Calculated properties

Formula	Symmetry	Case	Theory	Remark	Lattice thermal conductivity along the a axis within a single 100 nm grain [W m-1 K-1]	Lattice thermal conductivity along the b axis within a single 100 nm grain [W m-1 K-1]	Lattice thermal conductivity along the c axis within a single 100 nm grain [W m-1 K-1]
strontium manganese hafnium oxide Sr₂MnHfO₆	No. 12	at 300 kelvin	r2SCAN+U	-	3.9	4.0	4.3
CsSnSe₂S	No. 2	at 300 kelvin	r2SCAN+rVV10	-	1.0	0.71	0.41
La₂O₂Se	No. 194	at 600 kelvin	r2SCAN	-	3.6	3.6	2.4
LaZn₂PN₄	No. 121	at 600 kelvin	r2SCAN	-	3.3	3.3	2.3
barium strontium iron oxide BaSr₂Fe₂O₆	No. 139	at 300 kelvin	r2SCAN+U	-	3.7	3.7	2.6
cobalt chromium tungsten oxide CoCrWO₆	No. 102	at 300 kelvin	r2SCAN+U	-	12	12	11
barium yttrium indium telluride Ba₂YInTe₅	No. 36	at 300 kelvin	r2SCAN+rVV10	-	1.7	0.51	0.73
α-VO(TeO₃)	-	at 600 kelvin	r2SCAN+U	-	3.0	2.6	2.9
chromium vanadium molybdenum oxide CrV₂MoO₆	No. 146	at 300 kelvin	r2SCAN+U	-	9.9	9.9	12
Nd2Te3	Pnma	at 600 K	r2SCAN+rVV10	-	0.88	1.2	0.72
magnesium cobalt vanadium oxide Mg₁₄CoVO₁₆	No. 123	at 300 kelvin	r2SCAN+U	-	13	13	16
platinum selenide PtSe₂	No. 166	at 600 kelvin	r2SCAN+rVV10	-	20	20	0.58
gold gallium selenide AuGaSe₂	No. 9	at 300 kelvin	r2SCAN+rVV10	-	1.0	0.58	0.72
CaSeO3	P21/c	at 600 K	r2SCAN	-	1.1	1.8	1.6
PbTeO₃	No. 76	at 300 kelvin	r2SCAN	-	0.64	0.64	0.70
MnOSe	No. 62	at 300 kelvin	r2SCAN+rVV10	-	18	24	1.1
GaCrSbO6	P42nm	at 600 K	r2SCAN+U	-	5.7	5.7	5.5
YbOCl	No. 166	at 300 kelvin	r2SCAN+rVV10	-	12	12	0.54
Gd₂Be₂GeO₇	No. 113	at 300 kelvin	r2SCAN	-	3.4	3.4	3.2
sodium barium ruthenium oxide NaBa₃RuO₆	No. 167	at 300 kelvin	r2SCAN	-	2.5	2.5	2.9
magnesium nickel oxide Mg₅Ni₃O₈	No. 166	at 600 kelvin	r2SCAN+U	-	8.2	8.2	6.8
Sr2Mn2O4Se	Pnma	at 600 K	r2SCAN	-	1.9	1.5	1.1
strontium chromium osmium oxide Sr₂CrOsO₆	No. 148	at 300 kelvin	r2SCAN+U	-	3.2	3.2	3.5
barium copper telluride BaCu₂Te₂	No. 62	at 300 kelvin	r2SCAN+rVV10	-	0.34	0.61	0.46
CuIn₃P₂Te₂	No. 115	at 600 kelvin	r2SCAN+rVV10	-	3.1	3.1	1.7
MnZr(BO₃)₂	No. 148	at 300 kelvin	r2SCAN+U	-	5.4	5.4	3.4
CuScOS	R-3m	at 300 K	r2SCAN	-	2.4	2.4	1.8
inverse spinel NiFe₂O₄	No. 74	at 300 kelvin	r2SCAN+U	-	13	11	11
manganese iron niobium oxide Mn₂FeNbO₆	No. 146	at 300 kelvin	r2SCAN+U	-	3.7	3.7	3.2
Nd₂Ta₂O₇Cl₂	No. 12	at 300 kelvin	r2SCAN	-	2.9	8.2	2.9
Co-Ga compound CoGa₃	No. 136	at 600 kelvin	r2SCAN	metallic, and in good metals electrons carry most of the heat; by r2SCAN, their part is 10 W/(m K) at 300 K; the lattice part leaves out scattering by electrons, so may be too high	1.2	1.2	0.81
ZnGa2SeS3	P1	at 600 K	r2SCAN	-	2.8	2.9	3.5